DFT results

Within r²SCAN, orthorhombic AuCaGaZn2 (space group Imm2) is found to have a ρλ product along the least favorable axis of 13.7 ×10⁻¹⁶ Ω m².
tetragonal Ru4Sc3Ti (space group P4/mmm) was studied in r²SCAN, where its ρλ product along the least favorable axis equals 9.81 ×10⁻¹⁶ Ω m².
tetragonal Al2Ni2PtRhTi2 (space group P-4m2) was studied in r²SCAN, where its ρλ product along the least favorable axis equals 134 ×10⁻¹⁶ Ω m².
Within r²SCAN, hexagonal C2CuGaTa4 (space group P-6m2) is found to have a ρλ product along the least favorable axis of 32.7 ×10⁻¹⁶ Ω m².
monoclinic AgGeIrO6 (space group C2/c) was studied in r²SCAN, where its ρλ product along the least favorable axis equals 327 ×10⁻¹⁶ Ω m².
Hf3Pd2Zn4 (space group C2/m) was studied in r²SCAN, where its ρλ product along the least favorable axis equals 21.1 ×10⁻¹⁶ Ω m².
Within r²SCAN, orthorhombic Ge4Ir2LaY (space group Immm) is found to have a ρλ product along the least favorable axis of 52.4 ×10⁻¹⁶ Ω m².
Ca2Mg4Zn (space group R-3m) was studied in r²SCAN, where its ρλ product along the least favorable axis equals 19.4 ×10⁻¹⁶ Ω m².